Calculated properties

compound; space group; case; method; result
rubidium tetrafluoroaluminate (RbAlF₄); Pmmn; -; DFT-r2SCAN; "rms displacement of Rb along the a axis at 298 K 0.115 angstrom; root-mean-square displacement of rubidium atoms along b at 298 K 0.114 angstrom; u_rms of Rb along c at 298 K 0.151 angstrom; rms displacement of Al along the a axis at 298 K 0.072 angstrom; root-mean-square displacement of aluminum atoms along b at 298 K 0.071 angstrom; u_rms of Al along c at 298 K 0.083 angstrom"
CuRh₃Y₂; R-3m; Cu-site Au, 25% Au; DFT (LDA); density of states within about 0.4 eV of the Fermi energy 0.762 states/eV per atom